- AcSCl (F-43m, cubic): PET-OMat-S (machine-learned potential) softest optical mode frequency at q = 0 (negative if unstable) 144.5 cm⁻¹
- SnW2S3Se3 (Cm, monoclinic): DD-RSH-CAM+SOC theoretical band gap Eg 0.52 eV
- Cr4YLa3O16 (P-4, tetragonal): r²SCAN+U volume 13.0 Å³/atom
- Nb4Ag2O11 (R3c, rhombohedral): r²SCAN shifted to the HSE06 gap n∞ 2.34, ε_inf 5.47, index of refraction n for 589 nm light 2.43, static electronic birefringence 0.059, birefringence at 589 nm 0.081, V-number 19
- AuKO2 (Pmmm, orthorhombic): r²SCAN + spin-orbit coupling relaxation-time-normalized electrical conductivity of the undoped crystal at 900 K 0.00067 ×10¹⁸ per Ω m s
- Bi2Nb (C2/m, monoclinic): r²SCAN+rVV10 DOS(EF) (with SOC) 0.20 per eV per atom
- RaOsF6 (R-3m): r2SCAN meta-GGA size of the spin moment per osmium atom with spin-orbit interaction included 0.94 μB, total spin magnetic moment with spin-orbit coupling 1.86 μB per formula unit
- FeSmC2 (Amm2, orthorhombic): r2SCAN meta-GGA density of states at the Fermi energy 0.022 per eV per atom
- W13Cu3 (Amm2, orthorhombic): optB88-vdW (remark: doubtful: it includes the strain energy of another functional's geometry) ΔEf 0.26 eV atom⁻¹
- GaNaO2 (Pna21, orthorhombic): HSE03 theoretical band gap Eg 4.40 eV
- InSrAs (P3m1, trigonal): r²SCAN+rVV10 volume 29.6 Å³/atom
- Nb2CoMg2O8 (C2/c, monoclinic): r²SCAN+U dω/dP of the highest-frequency phonon 3.7 cm-1/GPa, −∂ln ν/∂ln V for the topmost phonon mode 0.65, minimum phonon Gruneisen parameter with a low-frequency cutoff of 50 cm-1 0.15, K 151 GPa